Computed values

Task: estimate the SevenNet-l3i5 (machine-learned potential) result for Al$_{2}$AgCuCl$_{8}$ (P$\bar{4}$).
Answer: unit cell volume 342.7 Å³, number of atoms in the cell 12 and volume per atom 28.56 Å³

Q: What does DFT-PBEsol give for lithium borofluoride (Cmcm)?
A: The unit cell volume is 264.1 Å³ and the number of formula units Z is 4.

Task: estimate the DFT-r2SCAN result for LiBeSb (P6$_{3}$mc).
Answer: unit cell volume (6 atoms) 101.6 Å³ and volume per atom 16.93 Å³

Q: What does r²SCAN+D3(BJ) give for RbScF$_{2}$BrCl (I4/mmm)?
A: The unit cell volume is 576.2 Å³, the number of atoms in the cell is 24 and the volume per atom is 24.01 Å³.

Task: estimate the DFT-r2SCAN result for Ta$_{2}$WFe (Fm$\bar{3}$m).
Answer: unit cell volume (16 atoms) 250.2 Å³

Task: estimate the r²SCAN+rVV10 result for Ga$_{5}$Al$_{3}$N$_{7}$As (P3m1).
Answer: unit cell volume (Z = 1) 200.6 Å³

Task: estimate the DFT-r2SCAN result for Ba$_{4}$Zn$_{4}$Sn$_{19}$ (I$\bar{4}$3m).
Answer: unit cell volume (Z = 2) 1670 Å³

Task: estimate the HISS result for RbBiIn$_{2}$I$_{6}$ (R3).
Answer: unit cell volume (hexagonal axes, Z = 3) 1482 Å³

Q: What does SCAN+rVV10 give for CuHfN$_{2}$ (P3m1)?
A: The unit cell volume is 45.95 Å³ and the number of atoms in the cell is 4.

Q: What does DFT-HSE06 give for Pb$_{6}$S$_{5}$Se (C2/m)?
A: The unit cell volume (Z = 2) is 648.6 Å³ and the volume per atom is 27.02 Å³.

Q: What does DFT-PBEsol give for AcFeNi$_{2}$ (R$\bar{3}$m)?
A: The unit cell volume (hexagonal axes, 12 atoms) is 217.4 Å³.

Task: estimate the DFT-PBEsol result for Ca$_{2}$Pd$_{4}$As$_{3}$ (I$\bar{4}$m2).
Answer: unit cell volume (18 atoms) 347.2 Å³ and volume per atom 19.29 Å³